Simulation summary

| Formula | Space group | Method | Remark | Result | experiment |
|---|---|---|---|---|---|
| B8S16 | P21/c, #14 | r²SCAN+rVV10 | - | convex hull distance ΔE_hull 12 meV atom⁻¹; E_coh per atom 4.59 eV atom⁻¹; density 2.00 g/cm³ | B8S16 (phase not stated): density 1.55 g/cm³ (298 K) |
| TlAgV2O6 | C2/c | r2SCAN | - | convex hull distance ΔE_hull 0.0 meV atom⁻¹; E_coh per atom 5.13 eV atom⁻¹; density 5.45 g/cm³; formation enthalpy with spin-orbit coupling -1.973 eV atom⁻¹ | - |
| RbLi2CeI6 | R3 | r²SCAN+U | - | convex hull distance ΔE_hull 50 meV atom⁻¹; density 4.13 g/cm³ | - |
| (CH3NH3)2AgRuCl6 | P-1, #2 | r²SCAN+rVV10 | - | convex hull distance ΔE_hull 34 meV atom⁻¹; E_coh per atom 3.52 eV atom⁻¹; density 2.78 g/cm³ | - |
| CaBeSiO4 | Cm, #8 | r2SCAN | - | convex hull distance ΔE_hull 69 meV atom⁻¹; E_coh per atom 6.26 eV atom⁻¹; density 2.87 g/cm³ | - |
| Pr2PuN4 | Pbam, #55 | r2SCAN | 4f levels left out | convex hull distance ΔE_hull 0.0 meV atom⁻¹; density 8.85 g/cm³; total moment (4f moments not included) 0.00 μB per formula unit | - |
| Ca5Po4Se | Immm, #71 | r²SCAN+rVV10 | - | convex hull distance ΔE_hull 28 meV atom⁻¹; E_coh per atom 4.10 eV atom⁻¹; density 5.68 g/cm³; formation enthalpy with spin-orbit coupling -1.654 eV atom⁻¹ | - |
| Sr2PbV2O8 | R3m, #160 | r2SCAN | - | convex hull distance ΔE_hull 4 meV atom⁻¹; E_coh per atom 5.73 eV atom⁻¹; density 5.50 g/cm³; formation enthalpy with spin-orbit coupling -2.744 eV atom⁻¹ | - |
| Li2CuSiO4 | I-42m, #121 | r2SCAN | - | convex hull distance ΔE_hull 52 meV atom⁻¹; E_coh per atom 5.08 eV atom⁻¹; density 3.53 g/cm³ | - |
| RbTl2VBr8 | P2/m, #10 | r²SCAN+rVV10 | - | convex hull distance ΔE_hull 79 meV atom⁻¹; E_coh per atom 2.88 eV atom⁻¹; density 5.11 g/cm³; formation enthalpy with spin-orbit coupling -1.001 eV atom⁻¹ | - |
| ZnTe2O5 | Pbcn, #60 | r2SCAN | - | convex hull distance ΔE_hull 25 meV atom⁻¹; E_coh per atom 3.74 eV atom⁻¹; density 5.68 g/cm³; formation enthalpy with spin-orbit coupling -1.198 eV atom⁻¹ | - |
| MgNpCl6 | R-3, #148 | r²SCAN+rVV10 | - | convex hull distance ΔE_hull 16 meV atom⁻¹; E_coh per atom 4.01 eV atom⁻¹; density 3.88 g/cm³; formation enthalpy with spin-orbit coupling -2.183 eV atom⁻¹ | - |
| ErNiO3 | P21/c | r²SCAN+U | 4f levels left out | convex hull distance ΔE_hull 0.0 meV atom⁻¹; density 8.77 g/cm³; total moment (4f moments not included) 1 μB per formula unit | - |
| TaV2O6 | P1, #1 | r²SCAN+U | - | convex hull distance ΔE_hull 87 meV atom⁻¹; density 6.12 g/cm³; formation enthalpy with spin-orbit coupling -2.705 eV atom⁻¹ | - |
| KLiSiAs2 | C2/m, #12 | r2SCAN | - | convex hull distance ΔE_hull 24 meV atom⁻¹; E_coh per atom 3.11 eV atom⁻¹; density 3.19 g/cm³ | - |
| Rb3LaCe2S6 | C2/m, #12 | r²SCAN+rVV10 | - | convex hull distance ΔE_hull 0.0 meV atom⁻¹; E_coh per atom 4.97 eV atom⁻¹; density 4.02 g/cm³ | - |